Calculated properties

- Ga3GeMn4 (I4/mmm): DFT-r2SCAN largest atomic magnetic moment 3.42 μB, magnetization 0.00 T, abs((N_↑ − N_↓)/(N_↑ + N_↓)) at E_F 0.00 %, energy gain of the FM state over the most stable alternative spin configuration -114 meV per magnetic atom
- ErO4P (I41/amd), Ho_Er center, growth conditions most conducive to defect formation: r2SCAN with HSE06 band edges formation energy E_f of the defect with charge 0 for a Fermi level at the top of the valence band 0.02 eV, formation energy E_f of the defect with charge -1 for a Fermi level at the top of the valence band 7.76 eV, formation energy E_f of the defect with charge -2 for a Fermi level at the top of the valence band 14.94 eV
- Ac2MgO6Zr (P21/c): DFT-r2SCAN splitting of the top two valence bands 0.00 eV
- CuSe2Y (C2/m), V_Y center, growth conditions most conducive to defect formation: r2SCAN with HSE06 band edges formation energy E_f of the defect with charge +1 for a Fermi level at the top of the valence band 2.74 eV, formation energy E_f of the defect with charge -1 for a Fermi level at the top of the valence band 3.32 eV, formation energy E_f of the defect with charge -3 for a Fermi level at the top of the valence band 3.93 eV